DFT-r2SCAN gives Pt6 Rh2 Zn1 (P42/mnm) a L* of 88, an a* coordinate in CIELAB color space of -1, a color parameter b* of 4 and a chroma C* of 4.
DFT-r2SCAN predicts that Sr1 Y1 Zn2 (P4/mmm) has a L* of 75, an a* coordinate in CIELAB color space of 3, a color parameter b* of -6 and a chroma C* of 7.
DFT-r2SCAN predicts that Pt7 Si2 Sn1 (I4/mmm) has a L* of 80, an a* coordinate in CIELAB color space of -3, a color parameter b* of 3 and a chroma C* of 4.
DFT-r2SCAN predicts that Au3 Ba2 In4 Rh1 (P-4m2) has a L* of 83, an a* coordinate in CIELAB color space of 0.00, a color parameter b* of 6 and a chroma C* of 6.
DFT-r2SCAN predicts that Ni2Ru2Ir (P21/m) has a L* of 87, an a* coordinate in CIELAB color space of 1, a color parameter b* of 0.00 and a chroma C* of 1.
DFT-r2SCAN gives ScNb2Ge2 (P4/mbm) a L* of 77, an a* coordinate in CIELAB color space of -1, a color parameter b* of 2 and a chroma C* of 2.
r2SCAN+rVV10 gives Bi1 Ca2 Pt1 (P4/mmm) a L* of 88, an a* coordinate in CIELAB color space of -3, a color parameter b* of 16 and a chroma C* of 16.
DFT-r2SCAN predicts that B3 Cr5 (I4/mcm) has a L* of 77, an a* coordinate in CIELAB color space of 1, a color parameter b* of -1 and a chroma C* of 1.
DFT-r2SCAN gives Au4 Ga1 Sc5 (P4/mmm) a L* of 71, an a* coordinate in CIELAB color space of 5, a color parameter b* of 6 and a chroma C* of 8.
DFT-r2SCAN gives Al1 In2 Pd2 (P-3m1) a L* of 77, an a* coordinate in CIELAB color space of -1, a color parameter b* of 1 and a chroma C* of 1.
DFT-r2SCAN predicts that Al1 Rh5 (Cmmm) has a L* of 89, an a* coordinate in CIELAB color space of -1, a color parameter b* of 3 and a chroma C* of 3.
DFT-r2SCAN gives In2 Zr1 (Cmmm) a L* of 79, an a* coordinate in CIELAB color space of 0.00, a color parameter b* of 0.00 and a chroma C* of 0.00.
r2SCAN+rVV10 predicts that Ca1 Sb3 Zn3 (P63/m) has a L* of 67, an a* coordinate in CIELAB color space of -3, a color parameter b* of -7 and a chroma C* of 8.
DFT-r2SCAN predicts that Sb2 Sn1 Zr6 (P-62m) has a L* of 77, an a* coordinate in CIELAB color space of 11, a color parameter b* of 17 and a chroma C* of 20.
DFT-r2SCAN gives HoPd2Ge (Pnma) a L* of 78, an a* coordinate in CIELAB color space of -2, a color parameter b* of 6 and a chroma C* of 6.
DFT-r2SCAN gives Au1 C1 Fe1 La2 (P4/mmm) a L* of 76, an a* coordinate in CIELAB color space of 0.00, a color parameter b* of 2 and a chroma C* of 2.
DFT-r2SCAN predicts that SrCa3Ag4 (P4/mmm) has a L* of 81, an a* coordinate in CIELAB color space of -3, a color parameter b* of 8 and a chroma C* of 8.
DFT-r2SCAN predicts that Ca1 Pt1 Sn2 (P21/m) has a L* of 75, an a* coordinate in CIELAB color space of -5, a color parameter b* of 1 and a chroma C* of 5.
DFT-r2SCAN predicts that Al4 Ir1 Pt1 Sc2 (Amm2) has a L* of 77, an a* coordinate in CIELAB color space of 0.00, a color parameter b* of 7 and a chroma C* of 7.
DFT-r2SCAN predicts that Ge7 Hf4 In1 (I-4m2) has a L* of 80, an a* coordinate in CIELAB color space of 0.00, a color parameter b* of 1 and a chroma C* of 1.
r2SCAN+rVV10 gives La5 P4 Te1 (Immm) a L* of 63, an a* coordinate in CIELAB color space of 1, a color parameter b* of 1 and a chroma C* of 2.
DFT-r2SCAN predicts that Al4 Ca1 Ga2 Pd1 (P4/mmm) has a L* of 74, an a* coordinate in CIELAB color space of 3, a color parameter b* of -8 and a chroma C* of 8.
DFT-r2SCAN gives Pd2 Pt1 Rh1 (P4/mmm) a L* of 89, an a* coordinate in CIELAB color space of 0.00, a color parameter b* of 3 and a chroma C* of 3.
DFT-r2SCAN predicts that Ag4 Mg2 Zn1 (Cmmm) has a L* of 89, an a* coordinate in CIELAB color space of 5, a color parameter b* of 2 and a chroma C* of 6.